First-principles data

We ran DFT (r2SCAN) on Sr5BiPO2 [Cm] and found that its calculated minimum direct energy gap is 1.548 eV.
When osmium(VIII) oxide [#121] (at 2 GPa) is calculated with ωB97X, the calculated minimum direct energy gap is 9.614 eV.